Calculated properties

Compound & Symmetry & Functional & Result \\
\hline
PtHf$_3$C & Cmcm, No. 63 & r²SCAN & volume of the conventional unit cell 340.0 Å³; number of atoms in the cell 20 \\
PbLiNaGeBr$_6$ & R3, No. 146 & r²SCAN & volume of the conventional unit cell (hexagonal axes, Z = 3) 937.4 Å³ \\
In3GaN3Sb & P3m1 & r²SCAN+rVV10 & unit cell volume 147.0 Å³; number of atoms in the cell 8 \\
rock salt indium nitride & - & revPBE & volume of the unit cell 106.0 Å³; number of formula units Z 4 \\
Li5PO & P4/mmm & HSE & cell volume V (Z = 1) 76.52 Å³ \\
Ba$_2$CsAsCl$_2$ & P$\bar{6}$m2, No. 187 & MACE-MPA-0 (machine-learned potential) & conventional cell volume 236.0 Å³; number of formula units Z 1 \\
hexagonal InNi$_3$ & - & r²SCAN & unit cell volume 101.3 Å³; number of atoms in the cell 8 \\
Ag (silver) & C2/m, No. 12 & GGA-PBE & unit cell volume 35.66 Å³; number of atoms in the cell 2 \\
Co2B & I4/mcm & GGA-PBEsol & unit cell volume 100.5 Å³; number of atoms in the cell 12 \\
Bi$_2$NiTi$_4$ & I4/mcm, No. 140 & r²SCAN & unit cell volume 543.8 Å³; number of formula units Z 4; volume per atom 19.42 Å³ \\
Sc$_6$Y$_2$Sb$_3$As$_5$ & Imm2, No. 44 & SevenNet-l3i5 (machine-learned potential) & unit cell volume (32 atoms) 758.0 Å³ \\
Te2Se & R3m & r²SCAN+D4 & unit cell volume (hexagonal axes, Z = 3) 280.2 Å³; volume per atom 31.13 Å³ \\
C10H7Br2NO3S & P-1 & rVV10 & unit cell volume (48 atoms) 592.7 Å³ \\
SnHgDy$_2$ & Fm$\bar{3}$m, No. 225 & r²SCAN & unit cell volume 410.9 Å³; number of atoms in the cell 16 \\
Al$_3$PtTaTi & Amm2, No. 38 & GGA-PBEsol & volume of the unit cell 185.0 Å³; number of formula units Z 2 \\
Cd5Se4Te & R3m & GAM & conventional cell volume (hexagonal axes) 985.9 Å³; number of atoms in the cell 30; volume per atom 32.86 Å³ \\
Sr2MnNbO6 & I4/m & MACE-MPA-0 (machine-learned potential) & unit cell volume 260.5 Å³; number of atoms in the cell 20 \\
PdLi & P$\bar{6}$m2, No. 187 & PET-OMAD-S (machine-learned potential) & unit-cell volume 26.96 Å³; number of atoms in the cell 2 \\
alpha-manganese sulfate & - & GGA-PBEsol & cell volume V 287.3 Å³; number of atoms in the cell 24 \\
Sn$_3$Zr$_2$Hf$_4$N$_4$ & Pmm2, No. 25 & r²SCAN & cell volume V (26 atoms) 413.9 Å³ \\
CSi$_4$ & Imma, No. 74 & GFN1-xTB (tight binding) & conventional cell volume (20 atoms) 351.9 Å³ \\
HfZrO$_4$ (HZO) & Cmmm, No. 65 & PET-OMAD-S (machine-learned potential) & cell volume (12 atoms) 150.5 Å³ \\
Zn$_5$Cu$_2$ & C2/c, No. 15 & r²SCAN & volume of the unit cell 365.7 Å³; number of atoms in the cell 28 \\
Al$_4$CoRu & I4/mmm, No. 139 & r²SCAN & unit cell volume (12 atoms) 189.3 Å³ \\
VNa$_2$KSe$_4$ & I$\bar{4}$2m, No. 121 & PET-OMAD-S (machine-learned potential) & unit-cell volume (Z = 2) 458.5 Å³ \\
SbH$_3$SO$_4$F$_6$ & P$\bar{1}$, No. 2 & r²SCAN+rVV10 & unit cell volume 344.7 Å³; number of atoms in the cell 30 \\
In$_2$O$_2$ClBr & Pmm2, No. 25 & rev-vdW-DF2 & volume of the unit cell (6 atoms) 124.6 Å³ \\
HgMg2S3 & P3m1 & r²SCAN+rVV10 & conventional cell volume 141.0 Å³; number of formula units Z 1 \\
Sc4SeTe5 & R-3m & rev-vdW-DF2 & unit-cell volume (hexagonal axes) 845.5 Å³; number of formula units Z 3 \\
Pb$_3$Zr$_5$ & P6$_3$/mcm, No. 193 & HSEsol & unit cell volume 364.2 Å³; number of atoms in the cell 16; volume per atom 22.76 Å³ \\
double perovskite barium magnesium tungstate & - & vdW-DF2 & cell volume (Z = 4) 572.0 Å³; volume per atom 14.30 Å³ \\
SnGePb$_4$ & P3m1, No. 156 & r²SCAN & unit cell volume 449.0 Å³; number of formula units Z 2 \\